Calculated properties

When ordered IrAsTe0.75Se0.25 (R3) is calculated with vdW-DF2, the unit cell volume (hexagonal axes) is 796.2 Å³ and the number of atoms in the cell is 36.

When KCuGaF6 (C2) is calculated with PET-OMat-S (machine-learned potential), the volume of the conventional unit cell (18 atoms) is 285.8 Å³ and the volume per atom is 15.88 Å³.

We ran r2SCAN on Yb2MgF6 (P21/c) and found that its unit cell volume (18 atoms) is 229.7 Å³.

When Na2Al2Po3Te (Fmm2) is calculated with r2SCAN, the unit cell volume (32 atoms) is 1001 Å³.

When zinc-blende ZnSe (F-43m) is calculated with rSCAN, the cell volume V is 180.8 Å³ and the number of formula units Z is 4.

When Zr2Si (P4/nmm) is calculated with r2SCAN, the conventional cell volume (Z = 2) is 117.8 Å³.

We ran PBEsol on InSbSTe2 (R3m) and found that its cell volume V (hexagonal axes) is 406.6 Å³ and its number of atoms in the cell is 15.

When sodium bismuth titanate (NaBiTi2O6) (R3) is calculated with HSE06, the volume of the unit cell (hexagonal axes, 30 atoms) is 351.3 Å³.